First-principles data

r2SCAN meta-GGA gives Al₂GaIr₂NiHf₃ [#38] a volume of 16.4 Å³/atom.
HSE06 + spin-orbit coupling gives Mg₂Ba₂Sb₃ [#12] a undoped Seebeck coefficient (600 K) of 19 μV/K and a undoped Seebeck coefficient (900 K) of 37 μV/K.
r²SCAN shifted to the HSE06 gap + spin-orbit coupling predicts that BiSrO₂I [#63] has a refractive index at long wavelengths of 2.15, an electronic permittivity of 4.61, a refractive index at 589 nm of 2.23, a birefringence at long wavelengths of 0.121, a birefringence at 589 nm of 0.135 and a Abbe number of 19.
r2SCAN meta-GGA gives Np₂Y₃O₁₀ [#12] a nearest neighbours (Np–O) of 2.13 Å and a nearest neighbours (Y–O) of 2.29 Å.
HISS predicts that the (001) surface of Hf3CoGe2 [Pnma] (15.4 Å film) (remark: doubtful: it includes the strain energy of another functional's geometry) has a surface energy of 2.05 J/m2.
HSE06 hybrid DFT gives MgAl2SnO6 [R3] (+1% biaxial strain in the (0001) plane) a calculated smallest direct gap of 5.082 eV.
HSE06 + spin-orbit coupling predicts that electrons in the conduction band of SnZn₂SiN₄ [#31] has a Seebeck coefficient at 600 K (doping 1e+18 per cm³) of -406 μV/K, a Seebeck coefficient at 600 K (doping 1e+19 per cm³) of -216 μV/K and a Seebeck coefficient at 600 K (doping 1e+20 per cm³) of -73 μV/K.
r2SCAN meta-GGA gives RuY₃ [#62] a mean Bader charge (Y) of 1.03 e and a mean Bader charge (Ru) of -3.09 e.
r²SCAN+rVV10 predicts that a Ta(110)/InSb(110) junction (remark: this method failed a lab check: work of separation) has a work of separation of 2.37 J/m².
G0W0 from r²SCAN (with r²SCAN's spin-orbit coupling added) predicts that YMoN3 [C2/c] has a calculated least direct gap by G0W0 with spin-orbit coupling of 3.27 eV and a calculated excess of the least direct gap over the band gap by G0W0 with spin-orbit coupling of 0.19 eV.
r²SCAN+rVV10 gives PuAgCsCl₅ [#15] an electron density of states mass of 9.2 m_e, an effective density of conduction states at 300 K of 7e+20 per cm³, a distance to the next conduction band of its spin of 0.00 eV, a distance to the conduction bottom of the other spin of 1.61 eV, a hole density of states mass of 17 m_e and an effective density of valence states at 300 K of 1.8e+21 per cm³.
HSE06 hybrid DFT gives KHgRuBr6 [P312] a calculated band gap of 1.67 eV.